Calculated properties

Li5Ga4 in P-3m1, no. 164
functional: r2SCAN
unit cell volume (Z = 1): 133.0 Å³
volume per atom: 14.78 Å³

PtNiGeSi in P21/m, no. 11
functional: r2SCAN
cell volume: 114.1 Å³
number of formula units Z: 2